Simulation summary

* largely disordered NbRh on amorphous Al2O3 with 4.5 O/nm² between them: r2SCAN (remark: a learned potential made the glass; this method failed its lab check) effective work function (EWF) 4.370 eV
* AlRu gate electrode on a-HfO$_{2}$: r2SCAN (remark: a learned potential made the glass; this method failed a lab check: effective work function on HfO₂) effective work function (EWF) 3.797 eV
* beryllium gate electrode on a-HfSiO$_{4}$: r2SCAN (remark: a learned potential made the glass; this method failed a lab check: effective work function on HfO₂) effective work function (EWF) 3.92 eV
* IrPt gate electrode on a-HfSiO$_{4}$: r2SCAN (remark: a learned potential made the glass; this method failed a lab check: effective work function on HfO₂) effective work function (EWF) 5.34 eV